{"compound": "BaNdGaO₄", "space_group": "P2₁2₁2₁", "method": "r2SCAN", "vibrational free energy (50 K) [meV/atom]": 53, "vibrational free energy (100 K) [meV/atom]": 51, "vibrational free energy (200 K) [meV/atom]": 38, "vibrational free energy (298 K) [meV/atom]": 17, "vibrational free energy (600 K) [meV/atom]": -88, "vibrational free energy (1000 K) [meV/atom]": -283}
{"compound": "Sr₂Au₃SnGe₄", "space_group": "P4̄m2", "method": "r2SCAN", "electrons per atom (filled shells, Au 5d)": 9.6, "band centre from the Fermi level (filled shells, Au 5d) [eV]": -5.18, "electrons per atom (filled shells, Sn 5s)": 1.5, "band centre from the Fermi level (filled shells, Sn 5s) [eV]": -7.53, "electrons per atom (filled shells, Sn 5p)": 2.6, "band centre from the Fermi level (filled shells, Sn 5p) [eV]": -4.24}